First-principles data

r2SCAN+U predicts that the (100) facet of perovskite O3RbU (on: cation) (remark: with the H2O split) has a ΔE_ads(H2O) at a metal/metalloid cation site of -1.78 eV and an adsorption energy difference (CO minus H2O) at a metal or metalloid cation site of 1.33 eV.